Computed values

Ca(OH)I·4H2O [P-1, triclinic] by HSE => calculated smallest direct band-gap energy Eg,dir 4.43 eV, calculated fundamental gap including spin–orbit effects 4.29 eV, calculated spin-orbit-corrected direct band-gap energy 4.29 eV
Ge1 Ir4 La1 Sb9 Sn2 [P1, triclinic] by HSE => calculated smallest direct band-gap energy Eg,dir 0.84 eV
LiAgF4 [C2/m] by HSE => calculated smallest direct band-gap energy Eg,dir 3.21 eV, calculated fundamental gap including spin–orbit effects 2.91 eV
Ga2 Os1 [Fddd, orthorhombic] by HSEsol => calculated smallest direct band-gap energy Eg,dir 1.60 eV, ρ 13.24 g/cm^3
sulvanite-type Cu3VTe4 [P-43m, cubic] by r²SCAN => calculated smallest direct band-gap energy Eg,dir 1.01 eV
Ba2 Mn1 O6 Ta1 [I4/mmm, tetragonal] by HSE => calculated smallest direct band-gap energy Eg,dir 2.90 eV, calculated fundamental gap including spin–orbit effects 2.54 eV
Al2Te5 [I4/m] by HSE => calculated smallest direct band-gap energy Eg,dir 2.01 eV
Rb2NaIrO6 [Fm-3m] by r²SCAN => calculated smallest direct band-gap energy Eg,dir 0.58 eV, calculated fundamental gap including spin–orbit effects 0.50 eV